Calculated properties

| crystal | symmetry | case | experimental value | theory | result |
|---|---|---|---|---|---|
| α-Ni<sub>2</sub>P<sub>2</sub>O<sub>7</sub> | - | at 600 K | - | r2SCAN+U | lattice thermal conductivity 2.9 W/(m K); isotopically pure lattice thermal conductivity 2.9 W/(m K); lattice thermal conductivity in 100 nm grains 2.4 W/(m K); lattice thermal diffusivity 0.86 mm²/s; isochoric heat capacity 3.32 MJ/(m³ K); heat capacity weighted anharmonic linewidth percent of frequency 3.6 |
| orthorhombic In<sub>2</sub>S<sub>3</sub> | Cmc2<sub>1</sub> | at 300 K | - | r2SCAN+rVV10 | lattice thermal conductivity (a) 4.2 W/(m K); lattice thermal conductivity (b) 1.1 W/(m K); lattice thermal conductivity (c) 4.3 W/(m K) |
| rhombohedral BaMnS<sub>2</sub>O<sub>8</sub> | R-3 | at 600 K | - | r2SCAN+U | lattice thermal conductivity (a) 1.3 W/(m K); lattice thermal conductivity (b) 1.3 W/(m K); lattice thermal conductivity (c) 1.0 W/(m K) |
| tetragonal VTaO<sub>4</sub> | I4<sub>1</sub>md | at 600 K | - | r2SCAN+U | lattice thermal conductivity (a) 5.4 W/(m K); lattice thermal conductivity (b) 5.4 W/(m K); lattice thermal conductivity (c) 5.2 W/(m K) |
| monoclinic AlScLa<sub>2</sub>O<sub>6</sub> | P2<sub>1</sub>/c | at 600 K | - | r2SCAN meta-GGA | lattice thermal conductivity 2.7 W/(m K); isotopically pure lattice thermal conductivity 2.7 W/(m K); lattice thermal conductivity in 100 nm grains 2.4 W/(m K); lattice thermal diffusivity 0.85 mm²/s; isochoric heat capacity 3.20 MJ/(m³ K); heat capacity weighted anharmonic linewidth percent of frequency 5.2 |
| tetragonal TiCu<sub>2</sub>Rb<sub>2</sub>S<sub>4</sub> | P4<sub>2</sub>/mcm | at 300 K | - | r2SCAN meta-GGA | lattice thermal conductivity 1.9 W/(m K); isotopically pure lattice thermal conductivity 2.0 W/(m K); lattice thermal conductivity in 100 nm grains 1.5 W/(m K); lattice thermal diffusivity 1.2 mm²/s; isochoric heat capacity 1.65 MJ/(m³ K); heat capacity weighted anharmonic linewidth percent of frequency 2.5 |
| orthorhombic CuO<sub>2</sub>F | C222<sub>1</sub> | at 300 K | - | r2SCAN+rVV10 | lattice thermal conductivity (a) 17 W/(m K); lattice thermal conductivity (b) 2.9 W/(m K); lattice thermal conductivity (c) 8.4 W/(m K) |
| tetragonal Al<sub>2</sub>ZnGeN<sub>4</sub> | I-42m | at 300 K | - | r2SCAN meta-GGA | lattice thermal conductivity (a) 82 W/(m K); lattice thermal conductivity (b) 82 W/(m K); lattice thermal conductivity (c) 74 W/(m K) |
| PdTi2S6 | P-1 | at 600 K | - | r2SCAN+rVV10 | lattice thermal conductivity (a) 7.7 W/(m K); lattice thermal conductivity (b) 1.3 W/(m K); lattice thermal conductivity (c) 2.9 W/(m K) |
| Ba2MnZrSe5 | Cmc21 | at 600 K | - | r2SCAN+rVV10 | lattice thermal conductivity (a) 1.1 W/(m K); lattice thermal conductivity (b) 0.51 W/(m K); lattice thermal conductivity (c) 0.54 W/(m K) |
| Al<sub>2</sub>Be<sub>3</sub>Si<sub>6</sub>O<sub>18</sub> beryl | - | at 300 K | thermal conductivity = 8.4 W/(m K) (beryl, 273 K, natural mineral) | r2SCAN meta-GGA | lattice thermal conductivity 16 W/(m K); isotopically pure lattice thermal conductivity 17 W/(m K); lattice thermal conductivity in 100 nm grains 7.5 W/(m K); lattice thermal diffusivity 7.8 mm²/s; isochoric heat capacity 2.10 MJ/(m³ K); heat capacity weighted anharmonic linewidth percent of frequency 1.0 |
| rucklidgeite (Bi<sub>2</sub>PbTe<sub>4</sub>) | R-3m | at 300 K | - | r2SCAN+rVV10 | lattice thermal conductivity 1.3 W/(m K); isotopically pure lattice thermal conductivity 1.3 W/(m K); lattice thermal conductivity in 100 nm grains 0.96 W/(m K); lattice thermal diffusivity 1.1 mm²/s; isochoric heat capacity 1.18 MJ/(m³ K); heat capacity weighted anharmonic linewidth percent of frequency 2.5 |